Simulation summary

InRh₅S₈ (F-43m)
functional: PBEsol+U
elastic constant C11: 139 GPa
elastic constant C12: 99.2 GPa
elastic constant C44: 39.1 GPa

Rb₂ReH₉ (P-62m)
functional: r²SCAN
energy above the convex hull: 0.0 meV per atom
atomisation energy per atom: 2.83 eV atom⁻¹
density: 3.72 g cm⁻³
energy of formation including the spin-orbit interaction: -0.314 eV atom⁻¹

K2Ge(IO3)6 (R-3), interstitial O
functional: r2SCAN with HSE06 band edges
unpaired electron count at charge +3: 1
unpaired electron count at charge +1: 1
unpaired electron count at charge 0: 0.00
unpaired electron count at charge -1: 1
unpaired electron count at charge -2: 0.00

magnesium ferrite (MgFe₂O₄) (Cmcm), (100) slab, outermost layer MgFe₂O₄, subsurface MgFe₂O₄
functional: r2SCAN+U
displacement of surface magnesium atoms away from the middle of the slab: -0.20 Å
displacement of surface iron atoms away from the middle of the slab: -0.11 Å

ScPt (111)/CuTe (001)
functional: r2SCAN+rVV10
work per unit area to separate the interface into two free surfaces: 1.77 J/m2
closest atomic contact across the interface: 2.61 Å
contact potential difference V_CPD: -1.95 eV

ZrPSe (Immm)
functional: r²SCAN
zirconium electric field gradient (V_zz): -2.66 ×10²¹ V/m²
η of the EFG at Zr: 0.54
absolute value of the nuclear quadrupole coupling constant of zirconium: 11.3 MHz
highest nuclear quadrupole resonance frequency of zirconium: 3.23 MHz
phosphorus electric field gradient (V_zz): 8.71 ×10²¹ V/m²
η of the EFG at P: 0.38

Y₂RhPtSi₄ (Amm2)
functional: r²SCAN
bulk modulus B: 135 GPa

Sc₃PdH₄ (P4/mmm)
functional: r²SCAN
remark: the crystal is unstable
energy required to liberate one H₂ molecule: 1.96 eV per molecule

La2RhGe3 (Pmm2)
functional: r²SCAN
mean La Bader volume: 22.5 Å3
mean Rh Bader volume: 23.7 Å3
mean Ge Bader volume: 23.2 Å3

Cu2MnF8 (Fmm2)
functional: r2SCAN+U
volume per atom: 10.9 Å^3/atom

Cs₂TlPb₂F₇ (C2/m)
functional: r²SCAN
average net Bader charge per Cs atom: 0.90 e
average net Bader charge per Tl atom: 0.88 e
average net Bader charge per Pb atom: 1.56 e
average net Bader charge per F atom: -0.83 e

ScInO3 (R-3), (0001) surface, ending in In over 3 O, from the bulk band edges
functional: HSE
surface electron affinity (EA): 2.20 eV

layered perovskite Ca₃Ti₂O₇
functional: r²SCAN
volume per atom: 11.9 Å^3/atom

SbAsTeSe₂ (R3m), Tm_Sb, at the defect's most favorable μ limit
functional: r2SCAN+rVV10 with HSE06 band edges
E_f(q = 0, E_F = E_VBM): 0.15 eV

Ba₄Sb₂O (I4mm)
functional: r2SCAN+rVV10 and r2SCAN
strongest infrared line wavenumber: 216 cm⁻¹
maximum IR mode intensity: 1420 km/mol
sum of infrared (IR) band intensities: 3039 km/mol
maximum polar-mode LO frequency ω_LO: 260 cm⁻¹

NiV(PO₄)₂ (P2₁/m)
functional: r2SCAN+U
closest P–O contact distance: 1.48 Å
closest V–O contact distance: 1.80 Å
closest Ni–O contact distance: 1.96 Å

FeCo₉Pt₂ (P3m1), ε_biax = +2% in the (11-20) plane
functional: GGA-PBEsol
electronic DOS in a window of about ±0.4 eV centered on the Fermi energy: 0.978 states/eV per atom
spin polarization near the Fermi level: -56.91 %
largest atomic spin magnetic moment: 2.702 μB
elastic strain energy: 11.98 meV per atom
average in-plane stress (tensile positive): 7.982 GPa

Gd₃Al₂ (P4₂/mnm)
functional: r²SCAN
elastic constant C11: 98.7 GPa
elastic constant C12: 40.2 GPa
elastic constant C13: 36.2 GPa
elastic constant C33: 110 GPa
elastic constant C44: 43.6 GPa
elastic constant C66: 42.7 GPa

Na₃Sc₃MoO₈ (C2/m)
functional: HSE
calculated E_g: 1.75 eV

SrCa2Bi2 (P-3m1)
functional: r2SCAN+rVV10
ratio of bulk modulus to shear modulus: 1.80
speed of longitudinal sound waves: 3.24 km/s
shear sound velocity: 1.83 km/s
Debye sound velocity v_D: 2.03 km/s
Debye temp.: 181 K
κ_min: 0.34 W m-1 K-1

Y2ZnSe4 (Fd-3m), Zn on Se's site, in the growth that favours it most
functional: r2SCAN+rVV10 with HSE06 band edges
defect formation energy E^f for a mid-gap Fermi level: 0.90 eV

Hf3Zr6N (Cmc21), C substituting for N, 1 in 4
functional: r²SCAN
substitution energy: 2.20 eV

HfCoRu2B (P4/mmm)
functional: r²SCAN
modulus of the Co atomic spin moment with SO coupling: 1.23 μB

Fr₃KF₄ (Cmmm)
functional: r²SCAN
potassium electric field gradient (V_zz): 1.07 ×10²¹ V/m²
η of the EFG at K: 0.24
absolute value of the nuclear quadrupole coupling constant of potassium: 1.56 MHz
highest nuclear quadrupole resonance frequency of potassium: 0.786 MHz